Simulation summary

DFT-r2SCAN run on Hf2CoPb (space group P4/nmm) finished: volume of the conventional unit cell = 168.5 Å³, number of atoms in the cell = 8, volume per atom = 21.06 Å³
r2SCAN+rVV10 run on monoclinic OSn2Sr6 (space group P2_1/c, No. 14) finished: unit cell volume (18 atoms) = 580.1 Å³, volume per atom = 32.23 Å³
LAK run on tetragonal KScSe2 (space group P4/mbm, No. 127) finished: unit cell volume = 235.2 Å³, number of formula units Z = 2
r2SCANh run on orthorhombic AlCuSSe (space group I2_12_12_1, No. 24) finished: volume of the unit cell = 318.7 Å³, number of atoms in the cell = 16